Task: estimate the PBEsol result for Ti2RuFe (P4/mmm).
Answer: unit-cell volume (Z = 1) 53.39 Å³ and volume per atom 13.35 Å³

Q: What does r2SCAN+rVV10 give for LaZrF7 (Pmmn)?
A: The unit-cell volume (Z = 2) is 254.2 Å³ and the volume per atom is 14.12 Å³.

Task: estimate the r2SCAN result for N<sub>2</sub>OTa<sub>2</sub> (I4/mmm).
Answer: unit-cell volume 115.0 Å³ and number of formula units Z 2

Q: What does MACE-MPA-0 (machine-learned potential) give for Al<sub>5</sub>CoRu<sub>4</sub> (P4/mmm)?
A: The unit-cell volume is 132.5 Å³ and the number of atoms in the cell is 10.

Task: estimate the r2SCAN+rVV10 result for EuNa<sub>2</sub>S<sub>2</sub> (P-3m1).
Answer: unit-cell volume 118.1 Å³ and number of formula units Z 1

Task: estimate the MACE-MPA-0 (machine-learned potential) result for cubic O<sub>2</sub>Zr (Fm-3m).
Answer: unit-cell volume (Z = 4) 137.2 Å³

Q: What does r2SCAN give for La<sub>3</sub>N<sub>6</sub>Ta<sub>2</sub> (I4/mmm)?
A: The unit-cell volume is 334.2 Å³ and the number of atoms in the cell is 22.

Task: estimate the rVV10 result for CH<sub>3</sub>SiNO (Pnma).
Answer: unit-cell volume (Z = 4) 341.3 Å³

Q: What does HSE06 give for Hf3Si5 (P-62m)?
A: The unit-cell volume (8 atoms) is 130.2 Å³.

Task: estimate the HSE06 result for LiTiPtGa (F-43m).
Answer: unit-cell volume (16 atoms) 225.0 Å³

Q: What does r2SCAN give for Mg<sub>2</sub>O<sub>7</sub>STe (P1)?
A: The unit-cell volume is 154.9 Å³ and the number of atoms in the cell is 11.

Q: What does HSE06 give for LiNaO<sub>4</sub>S (I-4)?
A: The unit-cell volume (14 atoms) is 173.7 Å³.

Q: What does PET-OMat-S (machine-learned potential) give for CoNb (Pm-3m)?
A: The unit-cell volume (Z = 1) is 29.59 Å³.

Q: What does PET-OMat-S (machine-learned potential) give for RuFe3Cd4 (P4/mmm)?
A: The unit-cell volume is 132.3 Å³, the number of atoms in the cell is 8 and the volume per atom is 16.54 Å³.

Q: What does r2SCAN give for YAu6Zn6 (P6/mmm)?
A: The unit-cell volume is 216.6 Å³ and the number of formula units Z is 1.

Q: What does r2SCAN give for Y3ZnSn3 (C2/m)?
A: The unit-cell volume (Z = 4) is 711.8 Å³.

Task: estimate the PBEsol result for Au<sub>3</sub>CuSc<sub>4</sub> (P4/mmm).
Answer: unit-cell volume (8 atoms) 146.8 Å³

Task: estimate the PET-OMAD-S (machine-learned potential) result for AlSb (I-4m2).
Answer: unit-cell volume (4 atoms) 90.57 Å³ and volume per atom 22.64 Å³

Q: What does r2SCAN+D3(BJ) give for ClH<sub>3</sub>Si (Pmn2<sub>1</sub>)?
A: The unit-cell volume is 154.9 Å³, the number of formula units Z is 2 and the volume per atom is 15.49 Å³.

Task: estimate the r2SCAN result for La4Ni3O10 (Cmce).
Answer: unit-cell volume (Z = 4) 828.2 Å³

Q: What does PET-MAD-S 1.6 (machine-learned potential) give for Ge<sub>2</sub>HfO<sub>6</sub>Zr (Pmm2)?
A: The unit-cell volume is 139.0 Å³ and the number of atoms in the cell is 10.

Q: What does r2SCAN give for spinel CuRh2S4 (Fd-3m)?
A: The unit-cell volume is 942.5 Å³ and the number of formula units Z is 8.

Task: estimate the PBE+D3 result for CdO<sub>3</sub>Zn<sub>2</sub> (Cm).
Answer: unit-cell volume (24 atoms) 325.6 Å³

Task: estimate the SevenNet-l3i5 (machine-learned potential) result for Nb3WO8 (Pm-3m).
Answer: unit-cell volume (12 atoms) 128.8 Å³